DFT results

compound  symmetry  theory  result
MgPt$_3$Ga$_2$  P6/mmm  r²SCAN  unscreened plasma energy of free electrons 5.97 eV; least unscreened plasma energy over polarisations 3.46 eV; lowest plasmon 13.30 eV; plasmonic quality −ε1/ε2 at 633 nm 0.39; sunlight absorbed by an opaque piece 35 %
CaNiIn  Pnma  r²SCAN  unscreened plasma energy of free electrons 3.55 eV; least unscreened plasma energy over polarisations 3.38 eV; lowest plasmon 11.58 eV; plasmonic quality −ε1/ε2 at 633 nm 0.19; sunlight absorbed by an opaque piece 40 %; daylight through a 10 nm film 33 %
SrLaPd$_4$Sn$_2$  P$\bar{6}$m2  r²SCAN  unscreened plasma energy of free electrons 5.29 eV; least unscreened plasma energy over polarisations 2.97 eV; lowest plasmon 11.21 eV; plasmonic quality −ε1/ε2 at 633 nm 0.13; sunlight absorbed by an opaque piece 42 %; daylight through a 10 nm film 48 %
Zr$_2$TiNbN  P4/mmm  r²SCAN  unscreened plasma energy of free electrons 4.38 eV; least unscreened plasma energy over polarisations 4.25 eV; lowest plasmon 17.92 eV; plasmonic quality −ε1/ε2 at 633 nm 0.04; sunlight absorbed by an opaque piece 40 %; daylight through a 10 nm film 23 %
Ti$_2$Ni$_2$Zn$_3$  R$\bar{3}$m  r²SCAN  unscreened plasma energy of free electrons 2.30 eV; least unscreened plasma energy over polarisations 2.17 eV; lowest plasmon 14.18 eV; plasmonic quality −ε1/ε2 at 633 nm 0.20; sunlight absorbed by an opaque piece 44 %; daylight through a 10 nm film 28 %
Y2PtAgGa4  Amm2  r²SCAN  unscreened plasma energy of free electrons 3.41 eV; least unscreened plasma energy over polarisations 2.82 eV; lowest plasmon 14.04 eV; plasmonic quality −ε1/ε2 at 633 nm 0.01; sunlight absorbed by an opaque piece 44 %; daylight through a 10 nm film 24 %
Mo3OsBe8  P3m1  r²SCAN  unscreened plasma energy of free electrons 4.13 eV; least unscreened plasma energy over polarisations 3.91 eV; lowest plasmon 8.38 eV; sunlight absorbed by an opaque piece 39 %; daylight through a 10 nm film 17 %; width of hyperbolic range 0.00 eV
ordered Ba$_{0.5}$Ca$_{0.5}$Pd$_5$  Pmmm  r²SCAN  unscreened plasma energy of free electrons 4.16 eV; least unscreened plasma energy over polarisations 3.69 eV; lowest plasmon 7.55 eV; plasmonic quality −ε1/ε2 at 633 nm 0.46; sunlight absorbed by an opaque piece 36 %; daylight through a 10 nm film 28 %